Simulation summary

compound	space group	case	method	valence band maximum below the vacuum level [eV]
Ag2Al2Te3S	C2, No. 5	(110) surface, outermost layer Te, subsurface Al, Te and Al, from the bulk band edges	HSE06 hybrid DFT	5.98
potassium lithium hafnium selenide (K2Li2HfSe4)	C2/m, No. 12	(010) surface, thickness t = 6.0 Å	N12-SX	3.50
Ag2BeSiS4	I-4, No. 82	(112) surface, outermost layer half a layer of S, subsurface Ag2BeSi, from the bulk band edges	HSE06 hybrid DFT	6.54
potassium palladium sulfide (K2Pd3S4)	Fddd, No. 70	(001) surface, outermost layer K, subsurface 2 S, from the bulk band edges	r2SCAN meta-GGA	3.98
magnesium iron gallium oxide (MgFeGaO4)	Imma, No. 74	(110) surface	r2SCAN+U	5.74
barium oxide (BaO3)	Aea2, No. 41	(100) surface, outermost layer O, subsurface BaO, from the bulk band edges	HSE06 hybrid DFT	4.79
cesium indium phosphide (Cs3InP2)	P-1, No. 2	(001) surface, outermost layer Cs, subsurface Cs and Cs, from the bulk band edges	r2SCAN+rVV10	1.88
Ba3Ga3N5	C2/c	(001) surface, ending in half a plane of Ba over N, from the bulk band edges	r2SCAN meta-GGA	2.40
GaPSe2S2	C2, No. 5	(10-1) surface	r2SCAN meta-GGA	6.33
CaGa4O7	C2/c	(111) surface, ending in Ca over Ga, from the bulk band edges	r2SCAN meta-GGA	7.00
strontium molybdenum nitride (Sr3MoN4)	C2/c, No. 15	(110) surface, outermost layer half a layer of N, subsurface N, from the bulk band edges	r2SCAN meta-GGA	4.55
magnesium zinc oxide (Mg3ZnO4)	P4/mmm, No. 123	(001) surface, outermost layer ZnO, subsurface MgO, from the bulk band edges	HSE06 hybrid DFT	5.95
AgAt	F-43m	(110) surface, 7.0 Å film	r2SCAN meta-GGA	5.56
CdGaAsS	R3m, No. 160	(11-20) surface, thickness t = 4.0 Å	r2SCAN meta-GGA	5.95
barium lanthanum iron sulfide (BaLa2FeS5)	I4/mcm, No. 140	(101) surface, outermost layer half a layer of S, subsurface La, from the bulk band edges	r2SCAN meta-GGA	4.25
SnGe2O6	Pbcn, No. 60	(021) surface	r2SCAN meta-GGA	8.20
Ni(VO)2(PO4)2	P21/c, No. 14	(10-1) surface, outermost layer V, subsurface 2 O, from the bulk band edges	HSE06 hybrid DFT	6.99
NaSbS2	-	(001) film, thickness: approx. 11 Å	BEEF-vdW	4.86
c-BAs	-	(100) surface, outermost layer half a layer of As, subsurface B, from the bulk band edges	r2SCAN meta-GGA	5.15
α-PbO2-type ZnF2	-	(110) surface	r2SCAN+rVV10	8.50
alpha-BaZn2As2	Pnma	(101) surface, ending in As over Zn, from the bulk band edges	HSE06 hybrid DFT	4.30
hafnium selenide (HfSe3)	Cmcm, No. 63	(110) surface, outermost layer Se, subsurface Se and Hf, from the bulk band edges	HSE06 hybrid DFT	5.32
Sc2CS	P63/mmc	(11-20) surface, 5.1 Å film	r2SCAN meta-GGA	4.05
In2Ga2As3Sb	Cm, No. 8	(010) surface, thickness t = 8.4 Å	r2SCAN meta-GGA	5.07